Simulation summary

1. SrNbO3 (Im-3): r2SCAN cell volume V (Z = 8) 524.4 Å³, volume per atom 13.11 Å³
2. Ge2As2Se5 (P-3m1): r2SCAN+D4 cell volume V 203.8 Å³, number of formula units Z 1
3. Pt-Ga compound PtGa (P6/mmm, hexagonal): r2SCAN unit cell volume 105.6 Å³, number of atoms in the cell 6
4. rocksalt LiBr: PET-OMAD-S (machine-learned potential) cell volume V (Z = 4) 158.4 Å³, volume per atom 19.80 Å³
5. Ga7NP6 (I-4m2, tetragonal): PET-MAD-S 1.6+D3(BJ) (machine-learned potential) volume of the conventional unit cell 517.2 Å³, number of formula units Z 2
6. Ta-Ir compound TaIr (Cmcm, orthorhombic): rev-vdW-DF2 volume of the conventional unit cell (Z = 4) 131.1 Å³
7. Hf4N2O5 (I4cm, tetragonal): r2SCAN+D3(BJ)-ATM unit-cell volume 1021 Å³, number of formula units Z 8
8. barium cerium oxide (BaCe4O6) (Cmcm, orthorhombic): PBEsol unit cell volume (Z = 4) 696.5 Å³
9. Lu5Ge3 (P63/mcm): PBE+D3 unit cell volume (Z = 2) 357.0 Å³, volume per atom 22.31 Å³
10. silver aluminum telluride (AgAlTe2) (I-42d, tetragonal): vdW-DF3-opt2 cell volume V 489.1 Å³, number of formula units Z 4
11. LiBO2 (P21/c): PET-MAD-S 1.6 (machine-learned potential) unit cell volume 147.5 Å³, number of formula units Z 4, volume per atom 9.220 Å³
12. Sn2Cl3F (C2/m, monoclinic): r2SCAN+rVV10 conventional cell volume 628.8 Å³, number of formula units Z 4